| Compound | Space group | Method | Hole effective mass parallel to the layers [m_e] | Hole density-of-states effective mass [m_e] | 300 K effective density of valence-band states NV [cm⁻³] | Separation of the two highest valence bands in the VBM spin channel [eV] | Energy separation between the spin-up and spin-down valence-band maxima [eV] |
|---|---|---|---|---|---|---|---|
| C2H10F10N2Np2 | C2/c, monoclinic | r2SCAN+rVV10 | 13 | 10 | 8.4e+20 | 0.00 | 2.63 |
| PuI2Br | Immm, orthorhombic | r2SCAN+rVV10 | 3.5 | 2.2 | 8e+19 | 0.07 | 0.95 |
| V3SBr7 | Cm, monoclinic | r2SCAN+U+rVV10 | 5.6 | 4.3 | 2.2e+20 | 0.01 | 0.57 |
| Pb2Cu3O2(NO3)2(SeO3)2 | Cmc2_1, orthorhombic | r2SCAN+rVV10 | 8.8 | 7.6 | 5.3e+20 | 0.00 | 0.60 |